DFT results

CrVWO6 [P42nm], transition: Néel | PBE force theorem | Curie–Weiss temperature from the magnetic force theorem: 32 K | force-theorem magnon bandwidth: 92 meV | magnon velocity from the magnetic force theorem: 9.3 km s⁻¹
Co₂VSi [Fm-3m], transition: Curie | PBE force theorem | Curie–Weiss temperature from the magnetic force theorem: 489 K | force-theorem magnon bandwidth: 399 meV | magnon stiffness calculated with the force theorem: 419 meV Å²
CrVBr₄ [C2/c], transition: Néel | PBE force theorem | Curie–Weiss temperature from the magnetic force theorem: -108 K | force-theorem magnon bandwidth: 36 meV | magnon velocity from the magnetic force theorem: 9.0 km s⁻¹
Y2Co15Zn2 [R-3m], transition: Curie | PBE force theorem | Curie–Weiss temperature from the magnetic force theorem: 1252 K | force-theorem magnon bandwidth: 632 meV | magnon stiffness calculated with the force theorem: 599 meV Å²